When Co6NiPt in C2/m is calculated with r2SCAN, the energy above the convex hull is 43 meV/atom, the E_coh is 4.86 eV/atom, the density of states at the Fermi level is 0.73 per eV per atom, the bare electronic specific heat coefficient γ is 13.76 mJ/(mol K²), the density ρ is 11.03 g cm⁻³ and the heat of formation with spin-orbit effects included is -0.025 eV/atom.
When ThCo2P2 in P4/nmm is calculated with r2SCAN, the energy above the convex hull is 0.0 meV/atom, the E_coh is 5.47 eV/atom, the density of states at the Fermi level is 0.29 per eV per atom, the bare electronic specific heat coefficient γ is 3.40 mJ/(mol K²), the density ρ is 9.32 g cm⁻³ and the heat of formation with spin-orbit effects included is -1.038 eV/atom.
When Sr2Ni4GeAs3 in P-4m2 is calculated with r2SCAN, the energy above the convex hull is 42 meV/atom, the E_coh is 4.13 eV/atom, the density of states at the Fermi level is 0.58 per eV per atom, the bare electronic specific heat coefficient γ is 13.7 mJ/(mol K²) and the density ρ is 6.87 g cm⁻³.
We ran r2SCAN on YCoPd2Ga4 in R-3m and found that its energy above the convex hull is 77 meV/atom, its E_coh is 4.12 eV/atom, its density of states at the Fermi level is 0.36 per eV per atom, its bare electronic specific heat coefficient γ is 6.80 mJ/(mol K²) and its density ρ is 8.10 g cm⁻³.